First-principles data

compound & space group & system & method & remark & result \\
\hline
AgPd3Sb8 & R-3 & - & r2SCAN & - & CIE L* 83; CIELAB a* (+ red, − green) 0.00; CIE 1976 b* coordinate -2; CIELAB chroma C* 2 \\
InN6Y5 & P2/m & - & PET-MAD-S 1.6 (machine-learned potential) & without LO-TO splitting & highest optical phonon frequency at Γ 575 cm-1 \\
amorphous silicon phosphorus yttrium oxide (Si0.71P0.18Y0.11O2.035) & - & - & r2SCAN+rVV10 & a learned potential made the glass & harmonic vibrational heat capacity per unit mass at 500 K 0.880 J/g·K; harmonic vibrational heat capacity per unit mass at 600 K 0.937 J/g·K \\
CaGe2 & P-3m1 & - & r2SCAN & - & ρ 4.46 g/cc; energy relative to the most stable decomposition products 25 meV/atom; cohesive energy 3.82 eV per atom; electronic DOS g(EF) 0.11 per eV per atom \\
CsF6Sb & R-3 & - & r2SCAN & - & DOS effective mass md* of the conduction band 0.86 m0; CB effective density of states at 300 K 2e+19 cm⁻³; gap to the next-higher conduction band 4.60 eV; effective hole mass 31 m0; valence-band density-of-states effective mass 38 m0; hole effective density of states (Nv) at 300 K 5.8e+21 cm⁻³ \\
AgAs2Y & P4/nmm & - & r2SCAN & - & normalized first moment of the occupied As 4p projected density of states about EF -2.71 eV \\
O3VZr & Pna21 & - & r2SCAN+U & - & magnetic moment 0.00 Bohr magnetons per atom \\
CsMnMo2O8 & C2/m & - & r2SCAN+U & - & EFG Vzz (Cs) -5.34 ×10²¹ V/m²; ηQ(Cs) 0.54; Cs NQCC (absolute value) 0.442 MHz; highest zero-field quadrupole resonance frequency of the Cs nuclei 0.092 MHz; EFG Vzz (Mn) -4.58 ×10²¹ V/m²; ηQ(Mn) 0.08 \\
HgSe3Zn2 & Imm2 & bands: hse06, direction: fastest, kelvin: 300, field: 100, length: 50 & ensemble Monte Carlo (on r2SCAN's valleys corrected by HSE06) & - & average electron transit velocity for the first 50 nm traveled in a 100 kV/cm field 4.00 10⁷ cm/s; electron mobility parallel to the electric field (Monte Carlo) 1100 cm2/V·s \\
I41/amd ScVO4(101) on R-3m NaLuS2(10-14) & - & - & r2SCAN+rVV10 & - & ideal work of separation (W_sep) 0.739 J/m²; shortest film–substrate distance 2.24 Å; dipole potential step across the interface -0.917 eV \\
ruthenium aluminide (110)/Sn-terminated calcium stannate (010) stack & - & - & r2SCAN+rVV10 with HSE06 band edges & the interface didn't stay intact & n-type Schottky barrier 1.29 eV \\
CrN3Sr3 & P63/m & - & HSE06 + spin-orbit coupling & - & Seebeck coefficient at zero doping and T = 300 K -6 μV K⁻¹; Seebeck coefficient at zero doping and T = 600 K -10 μV K⁻¹; Seebeck coefficient at zero doping and T = 900 K -12 μV K⁻¹ \\
SiW & P4/nmm & uniaxial strain ∥ [100]: +2%, transverse dimensions constant & r2SCAN+SOC & - & DOS within ~0.2 eV of EF 0.226 states/eV per atom; average band velocity magnitude at EF 4.404 10⁵ m/s; ΔE vs. the undeformed cell 6.619 meV/atom; σ (uniaxial, tension positive) 7.480 GPa \\
CaLiSb & Pnma & - & r2SCAN & - & avg. on-site spring constant k of Li 42 N/m; avg. on-site spring constant k of Ca 60 N/m; avg. on-site spring constant k of Sb 81 N/m \\
Bi2NiO6 & P42/mnm & at 300 K & r2SCAN+U & - & frequency at which the normalised accumulated lattice thermal conductivity for 100 nm crystallites reaches 50% 77 cm-1; frequency at which the normalised accumulated lattice thermal conductivity for 100 nm crystallites reaches 90% 197 cm-1 \\
CRu6Zr2 & Fm-3m & - & r2SCAN & - & imaginary part of the interband dielectric function at 0.5 eV 97; imaginary part of the interband dielectric function at 0.75 eV 51; imaginary part of the interband dielectric function at 1 eV 37; imaginary part of the interband dielectric function at 1.25 eV 23; imaginary part of the interband dielectric function at 1.5 eV 18; imaginary part of the interband dielectric function at 2 eV 19 \\